ZnCu2GeTeS3 (Cm) / DFT-HSE06 / net magnetic moment 0.00 μB/atom
SnVNi2 (C2/m) / DFT-r2SCAN / net magnetic moment 0.00 μB/atom